1. T′-La₂PdO₄: r2SCAN interband ε2 (3 eV) 0.96, interband ε2 (5 eV) 3.2
2. rhombohedral La₂Pd₆Ge (space group R3̄m): r2SCAN interband ε2 (0.5 eV) 65, interband ε2 (0.75 eV) 26, interband ε2 (1 eV) 21, interband ε2 (1.25 eV) 15, interband ε2 (1.5 eV) 14, interband ε2 (2 eV) 17
3. tetragonal HfZr₂Au (space group P4mm): r2SCAN interband ε2 (3 eV) 14, interband ε2 (5 eV) 7.4
4. monoclinic CuAsSe₂ (space group Cm): r2SCAN+rVV10 interband ε2 (3 eV) 11, interband ε2 (5 eV) 7.3
5. monoclinic AuZnSb₂ (space group Cm): r2SCAN interband ε2 (0.5 eV) 60, interband ε2 (0.75 eV) 51, interband ε2 (1 eV) 40, interband ε2 (1.25 eV) 29, interband ε2 (1.5 eV) 30, interband ε2 (2 eV) 20
6. monoclinic TaV₃Ga₂ (space group C2/m): r2SCAN interband ε2 (0.5 eV) 76, interband ε2 (0.75 eV) 48, interband ε2 (1 eV) 42, interband ε2 (1.25 eV) 37, interband ε2 (1.5 eV) 31, interband ε2 (2 eV) 24
7. hexagonal CaLaPt₈Ga₂ (space group P6/mmm): r2SCAN interband ε2 (0.5 eV) 47, interband ε2 (0.75 eV) 39, interband ε2 (1 eV) 36, interband ε2 (1.25 eV) 51, interband ε2 (1.5 eV) 42, interband ε2 (2 eV) 20
8. monoclinic BaBiO₃ (space group C2/m): r2SCAN interband ε2 (0.5 eV) 0.04, interband ε2 (0.75 eV) 1.7, interband ε2 (1 eV) 2.4, interband ε2 (1.25 eV) 2.7, interband ε2 (1.5 eV) 4.2, interband ε2 (2 eV) 4.3
9. orthorhombic NiGe₂P₃ (space group Imm2): r2SCAN interband ε2 (0.5 eV) 27, interband ε2 (0.75 eV) 28, interband ε2 (1 eV) 10, interband ε2 (1.25 eV) 4.2, interband ε2 (1.5 eV) 6.9, interband ε2 (2 eV) 11
10. SrZn11Al (space group C2/m): r2SCAN interband ε2 (3 eV) 12, interband ε2 (5 eV) 3.3
11. orthorhombic V₂W₃Cr (space group Cmmm): r2SCAN interband ε2 (0.5 eV) 49, interband ε2 (0.75 eV) 38, interband ε2 (1 eV) 35, interband ε2 (1.25 eV) 37, interband ε2 (1.5 eV) 29, interband ε2 (2 eV) 25
12. orthorhombic RhPd₂Al₂ (space group Cmmm): r2SCAN interband ε2 (3 eV) 9.4, interband ε2 (5 eV) 6.7
13. monoclinic Ni₄AlSi (space group C2/m): r2SCAN interband ε2 (3 eV) 8.0, interband ε2 (5 eV) 7.2
14. trigonal Zr₂Pd₄In₃ (space group P3̄m1): r2SCAN interband ε2 (0.5 eV) 53, interband ε2 (0.75 eV) 38, interband ε2 (1 eV) 28, interband ε2 (1.25 eV) 25, interband ε2 (1.5 eV) 23, interband ε2 (2 eV) 15
15. orthorhombic Sc₂Ge₅ (space group Pmmn): r2SCAN interband ε2 (3 eV) 17, interband ε2 (5 eV) 9.3
16. monoclinic Y₂Mg₃Cu₂ (space group C2/m): r2SCAN interband ε2 (3 eV) 6.3, interband ε2 (5 eV) 4.5